Calculated properties

[r2SCAN+U] monoclinic PuPb2TlCl8 (space group P2/m, monoclinic): mean Bader basin volume (Tl) = 32.3 Å³, mean Bader basin volume (Pb) = 25.4 Å³, mean Bader basin volume (Pu) = 20.8 Å³, mean Bader basin volume (Cl) = 35.1 Å³
[r2SCAN meta-GGA] KYO2 (space group R-3m), at 300 K: frequency below which heat is carried in 100 nm grains (50%) = 118 cm-1, frequency below which heat is carried in 100 nm grains (90%) = 249 cm-1